compound, symmetry, case, functional, remark, result
O12Sr4TiZr3, "P-1, No. 2", "V_Zr defect, Wyckoff position 1b at (0, 0, 0.5)", r²SCAN with HSE06 band edges, further charges may be stable, zero phonon line (electron capture at charge 0) 2.70 eV; classical barrier to nonradiative capture (electron capture at charge 0) 0.02 eV
Cu2S2Se2SiZn, "C2, No. 5", Al_Si defect, r²SCAN with HSE06 band edges, -, transition level above valence band (0/-1) 0.11 eV; transition level below conduction band (0/-1) 1.95 eV
orthorhombic antimony selenide, -, "Na_Sb defect, crystallographic site 4c, frac. coords. [0.03, 0.25, 0.17]", DD-RSH-CAM, further charges may be stable, transition level above valence band (0/-2) 0.47 eV; transition level below conduction band (0/-2) 0.91 eV
Ag2Ba3Dy2O5Te2, "Cmcm, No. 63", -, HSE06 hybrid DFT, 4f levels left out, theoretical band gap 2.64 eV
Re2GaC, P63/mmc, -, r2SCAN meta-GGA, -, volume 12.5 Å³/atom
Ba3Fe2Sn7, "Cmmm, No. 65", -, r2SCAN meta-GGA, -, nearest neighbours (Fe–Sn) 2.65 Å; nearest neighbours (Ba–Sn) 3.47 Å
BaCuBSe3, C2/m, -, r²SCAN+rVV10 shifted to the HSE06 gap, -, refractive index at 589 nm (at 13° from c) 2.45; refractive index at 589 nm (along b) 2.88; refractive index at 589 nm (at 14° from a) 2.86
CrCsSe4Sn, "Pm, No. 6", -, r²SCAN+rVV10 shifted to the HSE06 gap, -, refractive index at 589 nm (perpendicular to the ab plane) 2.68; refractive index at 589 nm (along b) 3.09; refractive index at 589 nm (along a) 3.11
O8P2RbV, "C2/m, No. 12", -, DFT (PBEsol), doubtful, static dielectric constant 22.2
Cl6RbV, "F-43m, No. 216", -, r2SCAN meta-GGA, -, lowest optical phonon at the zone centre (negative if imaginary) 28.46 cm⁻¹
Cd5PbS3Te3, "Cm, No. 8", "neutral V_S defect (site 2 of 3), 36-atom supercell, referenced to the pure elements", rev-vdW-DF2, doubtful: it includes the strain energy of another functional's geometry, formation energy 2.91 eV
(1 1 0) GaYZr2 surface, "Cmcm, No. 63", film 8.3 angstroms in thickness, HSE06 hybrid DFT, -, density of states within about 0.2 eV of the Fermi level 0.733 states/eV per atom